When orthorhombic intermetallic Zr₂RhCo (Cmcm, orthorhombic) is calculated with MACE-MPA-0 (machine-learned potential), the conventional cell volume is 280.9 Å³ and the number of formula units Z is 4. We ran r²SCAN on monoclinic Cu₂Mn₈Se₉ (copper manganese selenide) (Cm, monoclinic) and found that its volume of the conventional unit cell (Z = 2) is 901.4 Å³ and its volume per atom is 23.72 Å³. We ran r²SCAN on CaCd2ZnTe4 (R3m) and found that its unit cell volume (hexagonal axes) is 851.8 Å³ and its number of atoms in the cell is 24. When tetragonal AgZnGaTe₃ (silver zinc gallium telluride) (I4̄2d, tetragonal) is calculated with HSE06, the cell volume is 1451 Å³, the number of atoms in the cell is 48 and the volume per atom is 30.22 Å³. We ran PET-OMat-S+D3(BJ) (machine-learned potential) on B2 cesium auride and found that its unit cell volume is 76.48 Å³ and its number of atoms in the cell is 2. When monoclinic Al2 As1 Ga1 S3 (Cm, monoclinic) is calculated with r2SCAN+rVV10, the cell volume is 310.0 Å³ and the number of atoms in the cell is 14. When cubic Br3 Cs4 I1 (Pm3̄m, cubic) is calculated with PBEsol, the volume of the conventional unit cell is 394.5 Å³, the number of formula units Z is 1 and the volume per atom is 49.32 Å³. We ran r2SCAN+rVV10 on rhombohedral Na₄La₃NpTe₈ (sodium lanthanum neptunium telluride) (R3̄m, rhombohedral) and found that its cell volume V (hexagonal axes) is 1621 Å³ and its number of formula units Z is 3. We ran r²SCAN on trigonal intermetallic Li₅Pd₄Zn₂Ga₇ (P3̄m1, trigonal) and found that its conventional cell volume (18 atoms) is 253.4 Å³. We ran r2SCAN+D4 on orthorhombic C1 Cl3 N1 (Cmc2₁, orthorhombic) and found that its conventional cell volume is 461.6 Å³, its number of atoms in the cell is 20 and its volume per atom is 23.08 Å³. When tetragonal intermetallic Mn₂ZnGa (I4/mmm, tetragonal) is calculated with r²SCAN, the unit cell volume (Z = 2) is 113.4 Å³. When TiSiGe (Fdd2) is calculated with MACE-MPA-0 (machine-learned potential), the unit cell volume is 360.5 Å³ and the number of atoms in the cell is 24. We ran PBE on trigonal Al1 Ga1 O6 Te1 (P312, trigonal) and found that its unit-cell volume (Z = 1) is 93.42 Å³. When tetragonal CrNbO₄ (chromium niobate) (I4̄m2, tetragonal) is calculated with PBE, the unit cell volume is 146.5 Å³, the number of formula units Z is 2 and the volume per atom is 12.21 Å³. We ran BEEF-vdW on AlP (P42/mnm) and found that its cell volume V (Z = 4) is 174.4 Å³. When monoclinic In2 O5 Si1 (C2/c, monoclinic) is calculated with PBE0, the cell volume V is 797.4 Å³ and the number of atoms in the cell is 64. We ran r²SCAN on orthorhombic Ca3 P1 Sb1 (Pmmn, orthorhombic) and found that its conventional cell volume (10 atoms) is 290.5 Å³. When BaZn2As2 (P-3m1) is calculated with r²SCAN, the conventional cell volume (5 atoms) is 120.4 Å³. When CuSi2P3 (Imm2) is calculated with r²SCAN, the unit cell volume is 213.6 Å³, the number of atoms in the cell is 12 and the volume per atom is 17.80 Å³. We ran SevenNet-0 (machine-learned potential) on Cu6Br2FI3 (P31m) and found that its volume of the conventional unit cell is 285.4 Å³ and its number of formula units Z is 1. When orthorhombic SnTe (tin telluride) (Cmc2₁, orthorhombic) is calculated with rev-vdW-DF2, the unit cell volume is 257.0 Å³ and the number of atoms in the cell is 8. We ran MACE-MPA-0 (machine-learned potential) on tetragonal Co₃PtN (cobalt platinum nitride) (P4̄m2, tetragonal) (remark: not the ground state) and found that its unit cell volume (5 atoms) is 53.22 Å³ and its volume per atom is 10.64 Å³. We ran MACE-MPA-0 (machine-learned potential) on YCuSSe (Cmm2) and found that its cell volume V (16 atoms) is 353.2 Å³. We ran r2SCANh on monoclinic Ag24 Nb1 P7 Se32 (Cm, monoclinic) and found that its unit-cell volume (Z = 2) is 3178 Å³.